DFT-r2SCAN gives Al3AuLa3Si2 [P-62m] a volume of the conventional unit cell (9 atoms) of 204.5 Å³.
RPBE predicts that B4Mn3 [Immm] has a cell volume V (Z = 2) of 114.1 Å³.